DFT results

Q: What does r2SCAN meta-GGA give for Ca3Al2O6 (I4/mmm) (at 300 K)?
A: The median free path ℓ of the phonons that carry heat is 5.7 nm, the median vg (heat carriers) is 4.5 km/s and the median heat-carrier lifetime is 1.8 ps.

Q: What does r2SCAN meta-GGA give for zincblende cadmium(II) oxide (evaluated at temperature T = 300 K)?
A: The median free path ℓ of the phonons that carry heat is 33 nm, the median vg (heat carriers) is 2.1 km/s and the median heat-carrier lifetime is 15 ps.

Task: estimate the r2SCAN meta-GGA result for the bismuth scandium oxide BiScO4 (Cmmm, no. 65) (evaluated at temperature T = 600 K).
Answer: median free path ℓ of the phonons that carry heat 22 nm, median vg (heat carriers) 3.3 km/s and median heat-carrier lifetime 6.9 ps

Task: estimate the r2SCAN meta-GGA result for zirconium dodecaboride (ZrB12) (Fm-3m, no. 225) (evaluated at temperature T = 600 K).
Answer: median free path ℓ of the phonons that carry heat 2.7 nm, median vg (heat carriers) 5.8 km/s and median heat-carrier lifetime 0.48 ps

Q: What does r2SCAN meta-GGA give for Ba7Ti(BO3)6 (R-3, no. 148) (evaluated at temperature T = 600 K)?
A: The median free path ℓ of the phonons that carry heat is 7.3 nm, the median vg (heat carriers) is 2.1 km/s and the median heat-carrier lifetime is 3.1 ps.

Task: estimate the r²SCAN+U result for the nickel platinum hafnium oxide NiPtHfO6 (P4_2nm, no. 102) (evaluated at temperature T = 600 K).
Answer: median free path ℓ of the phonons that carry heat 20 nm, median vg (heat carriers) 2.5 km/s and median heat-carrier lifetime 7.4 ps

Task: estimate the r²SCAN+rVV10 result for MgTe (P42/mnm) (at 300 K).
Answer: median free path ℓ of the phonons that carry heat 32 nm, median vg (heat carriers) 1.6 km/s and median heat-carrier lifetime 17 ps

Q: What does r2SCAN meta-GGA give for CaC2O2N2 (R3c) (at 300 K)?
A: The median free path ℓ of the phonons that carry heat is 1.0 nm, the median vg (heat carriers) is 1.8 km/s and the median heat-carrier lifetime is 0.53 ps.